Y3ScSi3 [Pmc21] | PET-OMat, harmonic, on a structure that the potential relaxed and DFT didn't | MLIP ratio of the top to the bottom of the first phonon gap (1 if gapless): 1.05 | zero-point energy from a machine-learned potential: 34.5 meV/atom | vibrational entropy at 298 K from a machine-learning potential: 215.6 J/(mol K)
Sn2BaO5 [Cmmm] | PET-MAD, harmonic, on a structure that the potential relaxed and DFT didn't | MLIP ratio of the top to the bottom of the first phonon gap (1 if gapless): 1 | zero-point energy from a machine-learned potential: 59.8 meV/atom | vibrational entropy at 298 K from a machine-learning potential: 173.6 J/(mol K)
ordered FeSn0.5Ge0.5 [P3m1] | PET-OMat, harmonic, on a structure that the potential relaxed and DFT didn't | MLIP ratio of the top to the bottom of the first phonon gap (1 if gapless): 1 | zero-point energy from a machine-learned potential: 31.8 meV/atom | vibrational entropy at 298 K from a machine-learning potential: 67.2 J/(mol K)
CsPbBr2Cl [Cmcm], element: Cl | a learned potential, harmonic, on a structure that the potential relaxed and DFT didn't | MLIP ratio of the top to the bottom of the first phonon gap (1 if gapless): 1 | zero-point energy from a machine-learned potential: 14.9 meV/atom | vibrational entropy at 298 K from a machine-learning potential: 260.5 J/(mol K) | average vibrational frequency of Cl from a machine-learning potential: 118 cm^-1 | MLIP-predicted per-axis RMS thermal displacement of Cl atoms at 298 K: 0.187 angstrom
Ta3Cu2 [I4/mmm] | a learned potential, harmonic, on a structure that the potential relaxed and DFT didn't | MLIP ratio of the top to the bottom of the first phonon gap (1 if gapless): 1 | zero-point energy from a machine-learned potential: 27.1 meV/atom | vibrational entropy at 298 K from a machine-learning potential: 178.5 J/(mol K)
WSc3N5 [P2_1/m] | PET-MAD, harmonic, on a structure that the potential relaxed and DFT didn't | MLIP ratio of the top to the bottom of the first phonon gap (1 if gapless): 1.01 | zero-point energy from a machine-learned potential: 73.1 meV/atom | vibrational entropy at 298 K from a machine-learning potential: 151.2 J/(mol K)
GeSb2O5 [Cmc2_1] | a learned potential, harmonic, on a structure that the potential relaxed and DFT didn't | MLIP ratio of the top to the bottom of the first phonon gap (1 if gapless): 1.11 | zero-point energy from a machine-learned potential: 65.6 meV/atom | vibrational entropy at 298 K from a machine-learning potential: 176.8 J/(mol K)
Ca10Sb4O3 [I4/mmm], element: Ca | a learned potential, harmonic, on a structure that the potential relaxed and DFT didn't | MLIP ratio of the top to the bottom of the first phonon gap (1 if gapless): 1 | zero-point energy from a machine-learned potential: 34.8 meV/atom | vibrational entropy at 298 K from a machine-learning potential: 541 J/(mol K) | average vibrational frequency of Ca from a machine-learning potential: 180 cm^-1 | MLIP-predicted per-axis RMS thermal displacement of Ca atoms at 298 K: 0.100 angstrom